DFT results

Formula & Symmetry & Case & Functional & Refractive index at 589 nm, if that lies below the direct gap, on HSE06's bands & Birefringence at 589 nm, if that lies below the direct gap, on HSE06's bands \\
\hline
Mg2CdWO6 & R3 & wavelength: 589 & HSE06 with independent particles, at 589 nm & 2.06 & 0.050 \\